Computed values

DFT (r2SCAN) predicts that Mg2Hg2SeTe3 in P3m1 (remark: doubtful: the gap is so narrow that the bands may be crossed or inverted) has a computed band gap of 0.14 eV.
r2SCAN+U predicts that Ca6VO8 in I4/mmm, no. 139 has a field gradient Vzz (V) of 10.1 ×10²¹ V/m², a field gradient's asymmetry (V) of 0.28, a quadrupole coupling size (V) of 12.7 MHz and a highest NQR line (V) of 2.71 MHz.
DFT (r2SCAN) predicts that Ni6Rh5Cu in Cmmm, no. 65 has a states at the Fermi level of 0.79 per eV per atom.
r2SCAN + spin-orbit coupling predicts that electrons in CuGaTeS in Cc, no. 9 has a highest power factor over relaxation time (with a coefficient of at least 100 microvolt per K, 300 K) of 1.4 ×10¹⁰ W/(m K² s) and a highest power factor over relaxation time (with a coefficient of at least 100 microvolt per K, 600 K) of 21 ×10¹⁰ W/(m K² s).